According to mBEEF, In4LaY in F-43m has a cell volume (Z = 4) of 623.5 Å³.
At the r2SCAN+rVV10 level, yttrium tritelluride (YTe3) in Cmcm shows a conventional cell volume (Z = 4) of 479.8 Å³.
At the PET-OMat-S (machine-learned potential) level, RuNiCuGa in F-43m shows a volume of the unit cell (16 atoms) of 202.7 Å³ and a volume per atom of 12.67 Å³.
According to r2SCAN+rVV10, MgCdCu2O4 in P4mm has a cell volume V of 101.4 Å³ and a number of atoms in the cell of 8.
According to HSE06+D3, LiSrSb in Pnma has a cell volume V of 304.1 Å³ and a number of atoms in the cell of 12.
According to DFT (r2SCAN), NaBeBi in P4/nmm has a unit cell volume (Z = 2) of 136.2 Å³ and a volume per atom of 22.70 Å³.
At the PET-OMAD-S+D3(BJ) (machine-learned potential) level, BaSeWO6 in P3 shows a volume of the unit cell of 136.0 Å³ and a number of formula units Z of 1.
According to r2SCAN+rVV10, YHfSnN3 in P3m1 has a unit cell volume (6 atoms) of 88.86 Å³.
At the r2SCAN+rVV10 level, arsenic monosulfide (AsS) in C2/m shows a volume of the unit cell of 194.6 Å³ and a number of atoms in the cell of 8.
At the r2SCANh level, Zn8Ge8Te8SO47 in P1 shows a unit-cell volume of 784.1 Å³ and a number of atoms in the cell of 72.
At the r2SCAN+rVV10 level, Sn2Ge2STe3 in Pm shows a conventional cell volume (8 atoms) of 229.5 Å³ and a volume per atom of 28.68 Å³.
At the DFT (PBEsol) level, Cs3K2LiSb2 in R-3m shows a unit cell volume (hexagonal axes) of 965.9 Å³ and a number of atoms in the cell of 24.